Simulation summary

orthorhombic GdReB4 [Pbam]
functional: r2SCAN meta-GGA
mean net atomic charge of Gd from Bader analysis: 1.63 e
mean net atomic charge of Re from Bader analysis: 0.37 e
mean net atomic charge of B from Bader analysis: -0.50 e

amorphous Si16B8C46N30 (at.%, ρ = 2.898 g/cm³)
functional: r²SCAN+rVV10
remark: a learned potential made the glass; the alloy has partly unmixed; this method failed its lab check; its conductivities tend to be low
diffuson thermal conductivity (Allen-Feldman) at 300 K: 1.57 W/mK
α(300 K): 0.746 mm²/s

LaTcO4Br [C2/m]
functional: r2SCAN meta-GGA
magnetic moment per atom: 0.00 μ_B/atom

monoclinic Na4(O2)3 [Cc]
functional: r2SCAN meta-GGA
N_2p(EF) of O in states/(eV·O atom): 0.35